Computed values

r2SCAN run on Zr2YSe4 (P2/m, #10) finished: unit cell volume (Z = 1) = 172.1 Å³, volume per atom = 24.58 Å³
PBE run on Ga2InAs2Sb (I-4m2) finished: unit cell volume (Z = 2) = 332.8 Å³
HSE06 run on Pb4V2O4(Se2O5)(SeO3)4 (Fdd2) finished: unit cell volume (Z = 8) = 4256 Å³, volume per atom = 16.12 Å³
HSE06+D3 run on LuOBr (lutetium oxide bromide) (R-3m, #166) finished: unit cell volume (hexagonal axes) = 345.8 Å³, number of formula units Z = 6
PBEsol run on InYPd5AsP (P4mm) finished: unit cell volume (Z = 1) = 147.4 Å³, volume per atom = 16.37 Å³
r2SCAN+rVV10 run on EuInBS3 (P-6) finished: unit cell volume (Z = 1) = 141.1 Å³
PBEsol run on YScGe2O7 (C2, #5) finished: unit cell volume = 286.7 Å³, number of formula units Z = 2
PBE+D3(BJ) run on ordered In0.25Ga0.75Te0.25S0.75 (P3m1, #156) finished: unit cell volume = 199.1 Å³, number of atoms in the cell = 8
r2SCAN run on WC-type tantalum monoarsenide finished: unit cell volume (2 atoms) = 34.70 Å³
r2SCAN+U+rVV10 run on VSbO5 (Pnma, #62) finished: unit cell volume = 379.7 Å³, number of atoms in the cell = 28, volume per atom = 13.56 Å³
PBEsol run on HfSiO4 (F-43m) finished: unit cell volume (24 atoms) = 549.1 Å³
r2SCAN run on Zr13Ta3N16 (Pm-3m, #221) finished: unit cell volume = 752.6 Å³, number of formula units Z = 2
PBEsol run on PbTiO3 (lead titanium oxide) (Amm2, #38) finished: unit cell volume (Z = 2) = 123.5 Å³, volume per atom = 12.35 Å³
LAK run on HfPd2Si (P6_3/mmc, #194) finished: unit cell volume = 134.5 Å³, number of formula units Z = 2, volume per atom = 16.81 Å³
PW91 run on NiCu2Hg (P4/mmm, #123) finished: unit cell volume (Z = 1) = 55.99 Å³, volume per atom = 14.00 Å³
PBEsol run on GdAgOSe (P4/nmm) finished: unit cell volume (Z = 2) = 143.0 Å³
PBEsol run on Mg2ScPd (F-43m, #216) finished: unit cell volume (16 atoms) = 294.9 Å³
r2SCAN+rVV10 run on LuY3S6 (P2_1/m, #11) finished: unit cell volume (20 atoms) = 421.4 Å³
PET-OMat-S (machine-learned potential) run on Pb4Te3Se (Pm-3m) finished: unit cell volume = 273.3 Å³, number of atoms in the cell = 8, volume per atom = 34.16 Å³
LDA run on BaBi2Te4 (R-3m, #166) finished: unit cell volume (hexagonal axes) = 733.1 Å³, number of atoms in the cell = 21
HSE06 run on SnGe8C (R3m, #160) finished: unit cell volume (hexagonal axes, Z = 3) = 655.4 Å³
MACE-MPA-0 (machine-learned potential) run on Hf2Ti2C3N (R3m, #160) finished: unit cell volume (hexagonal axes) = 269.9 Å³, number of formula units Z = 3, volume per atom = 11.25 Å³
PBE run on FeSi-type ruthenium monosilicide (P2_13, #198) finished: unit cell volume = 106.1 Å³, number of atoms in the cell = 8
PBE+D3 run on MgSnN2 (R3m) finished: unit cell volume (hexagonal axes) = 170.3 Å³, number of atoms in the cell = 12